[r²SCAN] Al₂AsGa₃P₄ (Cm): volume of the unit cell (20 atoms) = 416.3 Å³, volume per atom = 20.81 Å³
[PBEsol] As₂BaCdMnO₂Zn₂ (I4mm): unit cell volume = 309.6 Å³, number of atoms in the cell = 18, volume per atom = 17.20 Å³
[AM05] fcc palladium: volume of the unit cell (4 atoms) = 57.92 Å³
[rev-vdW-DF2] Al₂Ge (P6₃/mmc): unit cell volume (6 atoms) = 138.4 Å³
[r²SCAN] KLi2Ga2Ge2 (R-3m): unit cell volume (hexagonal axes, Z = 3) = 431.6 Å³
[PBEsol] InGa4P5 (R3m): unit cell volume (hexagonal axes) = 633.8 Å³, number of formula units Z = 3
[LDA] Ga₂Se₂Te (R3m): unit cell volume (hexagonal axes, 15 atoms) = 336.3 Å³, volume per atom = 22.42 Å³
[PET-OMAD-S (machine-learned potential)] HgSSe₂Te₂Zn₄ (R3m): unit cell volume (hexagonal axes, 30 atoms) = 748.9 Å³
[PBEsol] AlGa₂InO₆ (P1): volume of the unit cell = 208.5 Å³, number of formula units Z = 2
[HSE06] Pb₂S₃SeZn₂ (P3m1): conventional cell volume = 221.4 Å³, number of atoms in the cell = 8
[PET-OMat-S (machine-learned potential)] Li₃Nb₄ (P6/mmm): unit cell volume = 115.9 Å³, number of formula units Z = 1, volume per atom = 16.55 Å³
[r²SCAN+rVV10] BeCdSe₂ (I-42d): unit cell volume = 350.4 Å³, number of atoms in the cell = 16
[HSE12s] NbP₂Ta (Pmm2): unit cell volume = 124.5 Å³, number of atoms in the cell = 8
[r²SCAN+D3(BJ)] HfPtS₃Se₃Zr (Cm): volume of the unit cell (Z = 2) = 404.2 Å³
[PET-OMAD-S (machine-learned potential)] CVW (Pmn2₁): cell volume (Z = 2) = 68.78 Å³, volume per atom = 11.46 Å³
[r²SCAN+D3(BJ)-ATM] Be₂HgS₂Se (R3m): unit cell volume (hexagonal axes) = 331.2 Å³, number of atoms in the cell = 18